Calculated properties

C10H14N8O4S2 (P2_1/c), point defect v_H, defect on 4e at 0.43, 0.11, 0.42, at the chemical potentials of the phases the host would decompose to
functional: r²SCAN+rVV10 with HSE06 band edges
formation energy with Fermi level in mid gap: 1.06 eV

příbramite (copper antimony diselenide) (Pnma), point defect H_i, optimal growth conditions for forming the defect
functional: r²SCAN+rVV10 with HSE06 band edges
formation energy with Fermi level in mid gap: 1.63 eV